Computed values

Ag2GeTe4 (I-42m) by r2SCAN+rVV10 => plasma frequency 2.70 eV, rms Fermi velocity 3.26 ×10⁵ m/s, resistivity times mean free path 23.8 ×10⁻¹⁶ Ω m², lowest plasma frequency 2.60 eV, highest plasma frequency 2.89 eV, resistivity times mean free path along best axis 23.3 ×10⁻¹⁶ Ω m²